Computed values

When Y7Ir2Se2 (Imm2) is calculated with DFT (r2SCAN), the abs. cross section per particle volume (small sphere in water, 400–700 nm) is 18 μm²/μm³ and the abs. cross section per particle volume (small sphere in water, 700–1350 nm) is 6.6 μm²/μm³.

When Sr2MgIrGa2 (Ibam) is calculated with DFT (r2SCAN), the abs. cross section per particle volume (small sphere in water, 400–700 nm) is 22 μm²/μm³ and the abs. cross section per particle volume (small sphere in water, 700–1350 nm) is 7.4 μm²/μm³.

We ran DFT (r2SCAN) on Zr6PtSb2 (P-62m, #189) and found that its abs. cross section per particle volume (small sphere in water, 400–700 nm) is 15 μm²/μm³ and its abs. cross section per particle volume (small sphere in water, 700–1350 nm) is 4.3 μm²/μm³.

When Ta3CuAl2C (Fd-3m, #227) is calculated with DFT (r2SCAN), the abs. cross section per particle volume (small sphere in water, 400–700 nm) is 14 μm²/μm³ and the abs. cross section per particle volume (small sphere in water, 700–1350 nm) is 4.1 μm²/μm³.